Measurements on CaHfO3 (Pnma) find a formation enthalpy of -433 kcal/mol (298 K). We ran r²SCAN+rVV10 on CaHfO3 (calcium hafnate) (space group #62) and found that its formation energy is -3.64 eV per atom. When Pd5SnS (space group P4/mmm) is calculated with GGA-PBEsol, the density is 10.44 g/cm³ and the states at Fermi level is 0.69 per eV per atom. When CsVTeO6 (space group Ima2) is calculated with r2SCAN meta-GGA, the bulk modulus is 112 GPa. We ran HSE06 hybrid DFT on Tl2AuTaSe4 (space group C2) and found that its calculated band gap is 1.59 eV. We ran r2SCAN meta-GGA on V3NbN4 (space group #123) and found that its volume is 9.3 Å³ per atom. We ran r2SCAN meta-GGA on TiCuH (space group P4/mmm) and found that its density is 6.26 g/cm³, its energy above competing phases is 127 meV/atom, its cohesive energy is 3.85 eV/atom and its states at Fermi level is 0.54 per eV per atom. When Na2PtH6 (space group #225) is calculated with GGA-PBE, the calculated least direct gap is 4.34 eV. Experimentally, LiCoO2 (R-3m) has a work function of 4.36 eV (p-type). When a (11-20)-oriented surface of layered lithium cobalt oxide (space group #166) (film 7.0 angstroms in thickness) is calculated with GGA-PBEsol, the work function is 4.35 eV.